First-principles data

## GeSbAs2 (space group Cm)
SG4 results
remark: doubtful: it relaxed to a cell whose proportions differ from the given one's by over 8%
calculated E_gap: 0.00 eV

## BaAlH5 (space group Pna21)
HSE06 results
calculated E_gap: 3.65 eV

## sodium bisulfide (space group I4/m), -2.4% equibiaxial strain in (001)
evGW0@r2SCAN results
calculated E_gap: 5.29 eV

## MoO3 (space group C2)
HSE06 results
calculated E_gap: 3.48 eV
measured: MoO3 (Pnma): optical gap = 3.05 eV (direct edge, optical spectra)

## Ba5Al5Si (barium aluminum silicide) (space group P-6m2)
r2SCAN results
calculated E_gap: 0.00 eV

## CuCd26Se26At (space group F-43m)
HSEsol results
calculated E_gap: 1.08 eV

## ordered RbAlSe0.5S1.5 (space group P1)
HSE12s results
calculated E_gap: 4.15 eV

## Cr3Si-type Nb3Sb, -1.2% equibiaxial strain in (110)
HSE06 results
calculated E_gap: 0.00 eV
measured: unstrained Nb3Sb (A15, Pm-3n): band gap = 0 eV (a metal, no gap)

## La2Bi2Ti3O12 (lanthanum bismuth titanium oxide) (space group Fmm2)
GW (G₀W₀@r2SCAN) results
calculated E_gap: 3.98 eV

## ordered In0.75Al0.25P0.5As0.5 (space group Amm2), +1.5% uniaxial strain parallel to [001]
DD-r2SCANH results
calculated E_gap: 1.42 eV

## Li4UF8 (space group Pnma)
HSE06 results
calculated E_gap: 3.52 eV

## claudetite I (diarsenic trioxide)
r2SCAN+rVV10 results
calculated E_gap: 3.11 eV
measured: band gap = 4.0 eV (monoclinic)

## Li13Mg3Pd5Ge5Te3 (space group R3m)
PBEsol results
calculated E_gap: 0.00 eV

## CdThBr6 (cadmium thorium bromide) (space group R-3)
r2SCAN+rVV10 results
calculated E_gap: 3.50 eV

## K2PBr5 (space group I4mm), in the K2PCl5 lattice
HSE06 results
calculated E_gap: 2.88 eV

## SrHo2S4 (strontium holmium sulfide) (space group Pnma)
HSE06 results
remark: 4f levels left out
calculated E_gap: 2.70 eV